PBEsol+DMFT gives NiSn3 (space group P63/m) a Sommerfeld coefficient γ of 3.820 mJ/(mol K²).